Computed values

Compound  Space group  Case  experiment  Theory  Result
Ti-Pd-Pt compound Ti6Pd5Pt  Cmmm  -  -  DFT (r2SCAN)  mean Bader charge (Ti) 1.29 e; mean Bader charge (Pd) -1.21 e; mean Bader charge (Pt) -1.70 e
C4H6AgN3  I-42d  -  -  r2SCAN+rVV10  mean electron effective mass 3.80 m_e
calcium manganese diphosphate  P-1  temp. 300 K  -  r2SCAN+U  lattice thermal conductivity within one 100 nm grain (a) 1.7 W/(m K); lattice thermal conductivity within one 100 nm grain (b) 2.2 W/(m K); lattice thermal conductivity within one 100 nm grain (c) 2.0 W/(m K)
arsenopyrite-type RuAsS  -  temp. 600 K  -  DFT (r2SCAN)  lattice thermal conductivity (a) 16 W/(m K); lattice thermal conductivity (b) 14 W/(m K); lattice thermal conductivity (c) 16 W/(m K)
PdPt2NiSiGe  P3m1  m/n superlattice, m = 1, n = 1  -  MACE-MPA-0 (machine-learned potential)  elastic constant C44 56.48 GPa; highest zone-centre vibration of the computed cell 305.8 cm⁻¹; Poisson's ratio (Hill average) 0.367; longitudinal speed of sound in a polycrystal 4.160 km/s; transverse speed of sound in a polycrystal 1.909 km/s; elastic Debye temperature 260.7 K
Ba-Ag-Al compound Ba2AgAl3  Cm  -  -  DFT (r2SCAN)  mean interband ε2 from 800 to 2500 nm 26
C6H14Cl2N8Sn  P21/c  -  -  r2SCAN+rVV10  mean electron effective mass 13.00 m_e
Ca4NiO6  R-3c  -  -  DFT (r2SCAN)  lattice constant a 9.114 Å; lattice constant c 11.12 Å; density 3.925 g/cm³; mean distance to the nearest neighbour 2.088 Å
double perovskite Ba2ZnUO6  -  -  -  HSEsol  net magnetic moment 0.00 μB/atom
OsOBr2  Immm  -  -  r2SCAN+rVV10  volume 20.8 Å³/atom
ScGeTe  P4/nmm  -  -  DFT (r2SCAN)  nearest neighbours (Ge–Ge) 2.73 Å; nearest neighbours (Sc–Te) 2.92 Å
cesium lithium americium iodide (Cs2LiAmI6)  Fm-3m  -  -  r2SCAN+rVV10  energy above hull 9 meV/atom; cohesive energy 3.00 eV/atom; density 4.96 g/cm³; formation energy with spin-orbit coupling -1.549 eV/atom
titanium aluminum germanide (TiAlGe)  Cmcm  -  -  DFT (r2SCAN)  field gradient Vzz (Ti) -2.76 ×10²¹ V/m²; field gradient's asymmetry (Ti) 0.73; quadrupole coupling size (Ti) 16.5 MHz; highest NQR line (Ti) 3.33 MHz; field gradient Vzz (Al) 0.88 ×10²¹ V/m²; field gradient's asymmetry (Al) 0.22
Na2MgB4N4H20  I41/a  -  -  r2SCAN shifted to the HSE06 gap  refractive index at long wavelengths 1.56; electronic permittivity 2.42; refractive index at 589 nm 1.57; birefringence at long wavelengths 0.009; birefringence at 589 nm 0.009; Abbe number 52
orthorhombic lanthanum lutetium oxide  -  biaxial ε_∥ = -1%, (001) plane  unstrained LaLuO3 (perovskite, Pnma): static permittivity 22 (single crystal)  DFT (PBEsol)  static dielectric constant 35.3
ordered In0.25Al0.75Sb  Amm2  -  -  DFT (r2SCAN)  density 4.602 g/cm³; mean distance to the nearest neighbour 2.691 Å; lattice constant a 4.432 Å; lattice constant b 8.868 Å; lattice constant c 12.54 Å; mean distance from the Sb site to its 4 nearest neighbours 2.716 Å